Calculated properties

* Ir3In2S2 [R-3m, rhombohedral]: PBEsol, harmonic PBEsol first phonon gap edge ratio (upper/lower, 1 if gapless) 1.46, E_ZPE from PBEsol phonons 31.9 meV atom⁻¹, S_vib (298 K, PBEsol) 257.6 J/(mol K), harmonic lattice specific heat at 298 K computed with the PBEsol functional 161.7 J/(mol K)
* LaLuCu2 [Fm-3m]: PBEsol, harmonic PBEsol first phonon gap edge ratio (upper/lower, 1 if gapless) 1, E_ZPE from PBEsol phonons 16.0 meV atom⁻¹, S_vib (298 K, PBEsol) 196.0 J/(mol K)
* Ca2BiH2 [I4/mmm, tetragonal], element: Bi: PBEsol, harmonic PBEsol first phonon gap edge ratio (upper/lower, 1 if gapless) 3.56, E_ZPE from PBEsol phonons 83.6 meV atom⁻¹, S_vib (298 K, PBEsol) 122.5 J/(mol K), harmonic lattice specific heat at 298 K computed with the PBEsol functional 84.0 J/(mol K), PBEsol bismuth phonon band center 66 cm⁻¹, one-dimensional root mean square displacement of bismuth atoms at 298 K (PBEsol) 0.104 Å
* γ-LiFeO2 [I41/amd]: PBEsol, harmonic PBEsol first phonon gap edge ratio (upper/lower, 1 if gapless) 1, E_ZPE from PBEsol phonons 61.1 meV atom⁻¹, S_vib (298 K, PBEsol) 77.2 J/(mol K) [measured: LiFeO2 (cubic, Fm-3m): standard entropy = 75.3 J/(mol K) (298 K)]
* YBi [P63/mmc, hexagonal], element: Y: PBEsol, harmonic PBEsol first phonon gap edge ratio (upper/lower, 1 if gapless) 1.09, E_ZPE from PBEsol phonons 19.3 meV atom⁻¹, S_vib (298 K, PBEsol) 89.0 J/(mol K), PBEsol yttrium phonon band center 126 cm⁻¹, PBEsol average force constant of yttrium 89 N/m, one-dimensional root mean square displacement of yttrium atoms at 0 K (PBEsol) 0.0413 Å
* Ca3La2N3 [I4/mmm, tetragonal]: PBEsol, harmonic PBEsol first phonon gap edge ratio (upper/lower, 1 if gapless) 1, E_ZPE from PBEsol phonons 37.9 meV atom⁻¹, S_vib (298 K, PBEsol) 240.8 J/(mol K), harmonic lattice specific heat at 298 K computed with the PBEsol functional 181.6 J/(mol K)
* Li3Mg3Cu [R3m, rhombohedral]: PBEsol, harmonic PBEsol first phonon gap edge ratio (upper/lower, 1 if gapless) 1.09, E_ZPE from PBEsol phonons 39.2 meV atom⁻¹, S_vib (298 K, PBEsol) 204.4 J/(mol K), harmonic lattice specific heat at 298 K computed with the PBEsol functional 158.2 J/(mol K)
* ThBeSn [P63/mmc, hexagonal], element: Sn: PBEsol, harmonic PBEsol first phonon gap edge ratio (upper/lower, 1 if gapless) 1.13, E_ZPE from PBEsol phonons 39.6 meV atom⁻¹, S_vib (298 K, PBEsol) 96.9 J/(mol K), harmonic lattice specific heat at 298 K computed with the PBEsol functional 66.3 J/(mol K), PBEsol tin phonon band center 139 cm⁻¹, one-dimensional root mean square displacement of tin atoms at 298 K (PBEsol) 0.071 Å
* Ti2CN [R-3m, rhombohedral]: PBEsol, harmonic PBEsol first phonon gap edge ratio (upper/lower, 1 if gapless) 1.14, E_ZPE from PBEsol phonons 79.7 meV atom⁻¹, S_vib (298 K, PBEsol) 53.6 J/(mol K), harmonic lattice specific heat at 298 K computed with the PBEsol functional 70.0 J/(mol K)
* BaTaO3 [Pm-3m, cubic], element: O: PBEsol, harmonic PBEsol first phonon gap edge ratio (upper/lower, 1 if gapless) 1.26, E_ZPE from PBEsol phonons 56.8 meV atom⁻¹, S_vib (298 K, PBEsol) 115.5 J/(mol K), harmonic lattice specific heat at 298 K computed with the PBEsol functional 101.5 J/(mol K), PBEsol oxygen phonon band center 414 cm⁻¹, one-dimensional root mean square displacement of oxygen atoms at 298 K (PBEsol) 0.074 Å
* In4Sb3Te [P-43m]: PBEsol, harmonic PBEsol first phonon gap edge ratio (upper/lower, 1 if gapless) 1, E_ZPE from PBEsol phonons 18.9 meV atom⁻¹, S_vib (298 K, PBEsol) 383.2 J/(mol K)
* α-LiGaO2: PBEsol, harmonic PBEsol first phonon gap edge ratio (upper/lower, 1 if gapless) 1, E_ZPE from PBEsol phonons 66.4 meV atom⁻¹, S_vib (298 K, PBEsol) 67.2 J/(mol K), harmonic lattice specific heat at 298 K computed with the PBEsol functional 77.2 J/(mol K)